Calculated properties

r²SCAN predicts that Zr3Rh4Sn2 (space group P-62m) has a density of 9.16 g/cm^3, a formation energy ΔEcp relative to the most competing phases of 168 meV per atom, an energy of cohesion of 5.74 eV atom⁻¹ and a N(EF) of 0.43 per eV per atom.